According to r2SCAN+rVV10, ordered InSe$_{0.5}$S$_{0.5}$ (space group C2, monoclinic) has a maximum eigenvalue of the hole effective-mass tensor of 11.85 m0, a VB1–VB2 splitting at the VBM of 0.46 eV, a smallest vertical gap to the next band up among states near the conduction band edge of 0.02 eV, a minimum splitting between the top two valence bands near the VBM of 0.24 eV, a heavier-carrier mean m* of 0.46 m0 and an electron–hole directional contrast of 20.1.
At the r2SCAN+rVV10 level, AuI (space group Cmme) shows a maximum eigenvalue of the hole effective-mass tensor of 0.69 m0, a VB1–VB2 splitting at the VBM of 0.74 eV, a smallest vertical gap to the next band up among states near the conduction band edge of 0.00 eV, a minimum splitting between the top two valence bands near the VBM of 0.68 eV, a heaviest directional mass among electrons and holes of 1.00 m0 and a greater of the density-of-states masses m$_{de}$ and m$_{dh}$ of 1.32 m0.
According to r2SCAN, SnSe (tin monoselenide) (space group P2$_1$3, cubic) has a maximum eigenvalue of the hole effective-mass tensor of 0.24 m0, a VB1–VB2 splitting at the VBM of 0.01 eV, a smallest vertical gap to the next band up among states near the conduction band edge of 0.00 eV, a minimum splitting between the top two valence bands near the VBM of 0.00 eV and a heavier-carrier mean m* of 0.33 m0. Experiment gives SnSe (orthorhombic, distorted NaCl, Pnma) a hole mass of 0.15 m_e.
According to r2SCAN, LiBeSb (space group F$\bar{4}$3m, cubic) has a maximum eigenvalue of the hole effective-mass tensor of 0.24 m0, a VB1–VB2 splitting at the VBM of 0.00 eV, a smallest vertical gap to the next band up among states near the conduction band edge of 0.21 eV, a minimum splitting between the top two valence bands near the VBM of 0.00 eV, an absolute CBM offset between spin channels of 0.00 eV and an absolute VBM offset between spin channels of 0.00 eV.